compound	space group	method	result
monoclinic Cu3O2(SO4)	P21, no. 4	r2SCAN+U	unit cell volume (Z = 2) 222.4 Å³
orthorhombic GdV2O4	Pnma, no. 62	r2SCAN meta-GGA	conventional cell volume (Z = 4) 305.8 Å³
Cs2PdO2	Cmcm	GGA-PBE	cell volume V (20 atoms) 512.4 Å³; volume per atom 25.62 Å³
CdSiSb2	P3m1	PET-MAD-S 1.6 (machine-learned potential)	cell volume 124.4 Å³; number of formula units Z 1
monoclinic ordered Ba1.5Sr0.5CdSb2	Cm, no. 8	SevenNet-0 (machine-learned potential)	cell volume 748.0 Å³; number of atoms in the cell 20
B1 lanthanum monobismuthide	-	r2SCAN+rVV10	unit-cell volume (8 atoms) 290.9 Å³
orthorhombic PdAuPb	Pnma, no. 62	r2SCAN meta-GGA	volume of the conventional unit cell 241.3 Å³; number of atoms in the cell 12
hexagonal HfTiN2	P-6m2, no. 187	r2SCAN meta-GGA	unit cell volume 42.36 Å³; number of formula units Z 1